HgCs4C16 (P-3m1); DFT (PBEsol); unit cell volume (Z = 1): 456.1 Å³
Bi2GeO5 (Cmc21); PET-OMAD-S (machine-learned potential); conventional cell volume (32 atoms): 461.3 Å³
RbLi3N4O12 (R32); r2SCAN meta-GGA; cell volume (hexagonal axes): 693.6 Å³; number of atoms in the cell: 60
Sn2CuAg2 (I4mm); r2SCAN meta-GGA; cell volume V: 198.8 Å³; number of atoms in the cell: 10
Hg1201 (P4/mmm); r2SCAN meta-GGA; unit cell volume: 145.5 Å³; number of formula units Z: 1; volume per atom: 18.19 Å³
AlSc3Mg2O8 (R-3m); r2SCAN meta-GGA; cell volume V (hexagonal axes, 42 atoms): 477.2 Å³; volume per atom: 11.36 Å³
brucite-type H2CdO2; DFT-LDA; cell volume: 45.32 Å³; number of atoms in the cell: 5
Zr3NiCu4 (P4/mmm); r2SCAN meta-GGA; unit cell volume: 124.6 Å³; number of formula units Z: 1
NbCo6Al5 (Cmmm); DFT (PBEsol); cell volume V (Z = 2): 283.3 Å³; volume per atom: 11.80 Å³
Sn5PbSe6 (C2/m); MACE-MPA-0 (machine-learned potential); conventional cell volume: 673.5 Å³; number of atoms in the cell: 24
Pt2Ta (Cmcm); MACE-MPA-0 (machine-learned potential); unit cell volume: 195.9 Å³; number of formula units Z: 4
NbRhF8 (P21/c); r²SCAN+rVV10; volume of the conventional unit cell (40 atoms): 549.6 Å³; volume per atom: 13.74 Å³
Co4Mn2SiSb (R-3m); DFT-LDA; unit cell volume (hexagonal axes, Z = 3): 275.9 Å³
Sn2LiNaS5 (C2221); r2SCAN meta-GGA; conventional cell volume (36 atoms): 934.6 Å³
Cs2RbMg12As9 (Cmmm); SevenNet-0 (machine-learned potential); unit cell volume (Z = 2): 1306 Å³
cubic perovskite RbMgF3 (Pm-3m); DFT (PBE); unit-cell volume (Z = 1): 70.42 Å³
Ga2Li2S2TeSe (P1); DFT (PBEsol); unit cell volume (8 atoms): 181.3 Å³; volume per atom: 22.66 Å³
Cu6MgGe (P4/mmm); PET-OMat-S (machine-learned potential); conventional cell volume (Z = 1): 104.0 Å³; volume per atom: 12.99 Å³
Sc3ZnS (Cmcm); DFT (PBEsol); unit cell volume (20 atoms): 387.4 Å³; volume per atom: 19.37 Å³
ThCu2Sb2 (P-3m1); r2SCAN meta-GGA; unit-cell volume (5 atoms): 117.8 Å³; volume per atom: 23.56 Å³
SrLaAlO4 (I4mm); r2SCAN meta-GGA; unit cell volume (14 atoms): 177.4 Å³
FeY3B7 (Cmcm); CHGNet 0.3.0 (machine-learned potential); unit cell volume (Z = 4): 501.4 Å³
V2MgF12 (I-42d); PBE+U; cell volume: 904.2 Å³; number of formula units Z: 4
In5CuPo8 (P-42m); r²SCAN+rVV10; volume of the conventional unit cell (Z = 1): 514.8 Å³; volume per atom: 36.77 Å³
Pb4SSeTe2 (Imm2); DFT (PBEsol); cell volume: 973.7 Å³; number of formula units Z: 4
ZnMgS2 (R3m); r2SCAN meta-GGA; cell volume (hexagonal axes): 253.2 Å³; number of atoms in the cell: 12; volume per atom: 21.10 Å³
C4GeSi7 (P3m1); r2SCAN meta-GGA; unit cell volume: 172.2 Å³; number of formula units Z: 1
Mn4MgS4Te (I-4m2); r2SCAN meta-GGA; cell volume V: 483.5 Å³; number of formula units Z: 2
Rh2WTi (P4/mmm); CHGNet 0.3.0 (machine-learned potential); conventional cell volume (4 atoms): 60.14 Å³
In3Li13 (Fd-3m); r2SCAN meta-GGA; cell volume V: 2344 Å³; number of formula units Z: 8; volume per atom: 18.31 Å³
WTi4C5 (I4/m); r2SCAN meta-GGA; unit cell volume (20 atoms): 202.2 Å³; volume per atom: 10.11 Å³
In2S3 (Imm2); HSE06 hybrid DFT; volume of the conventional unit cell (Z = 2): 273.0 Å³; volume per atom: 27.30 Å³